Formula; Case; Functional; Bilayer E_bind per unit area [J m⁻²]
BiSbTe₃; isolated sheet, two monolayers stacked with a 180° twist, tellurium above bismuth; PBE+D3(BJ); 0.420
Bi₂Te₃; isolated sheet, bilayer, 180° twist, Te above subsurface Te; SevenNet-l3i5+D3(BJ) (machine-learned potential); 0.401
SnZnSe2; sheet, two layers, parallel, Se over Zn; PET-OMAD-S+D3(BJ) (machine-learned potential); 0.545
GaCBr; isolated sheet, parallel-stacked bilayer, Br on top of Br; PBE+D3(BJ); 0.220